First-principles data

| formula | space group | functional | result |
|---|---|---|---|
| Ni-Sn-Pb compound NiSn₂Pb₂ | Immm | DFT-LDA | cell volume V (10 atoms) 238.3 Å³ |
| Au-Pd-Sn compound AuPd₂Sn | P3m1 | PET-OMat-S (machine-learned potential) | unit-cell volume 74.31 Å³; number of atoms in the cell 4 |
| Li-Ag compound Li₃Ag | Fm-3m | revTPSS | unit-cell volume 264.4 Å³; number of formula units Z 4; volume per atom 16.53 Å³ |
| AsCdP | I2₁2₁2₁ | r²SCAN | volume of the conventional unit cell (Z = 4) 285.7 Å³ |